First-principles data

Calculations on Mn₂TeI₈ (C2/m, no. 12) with r²SCAN+U+rVV10 yield a hull distance of 83 meV atom⁻¹, a theoretical density of 4.67 g/cm3 and a ΔE_f with SOC of -0.425 eV atom⁻¹.